Calculated properties

We ran r2SCAN meta-GGA on ScAgGa2 (Pnma) and found that its C11 is 162 GPa, its C12 is 71.9 GPa, its C13 is 52.9 GPa, its C22 is 159 GPa, its C23 is 65.3 GPa and its C33 is 182 GPa.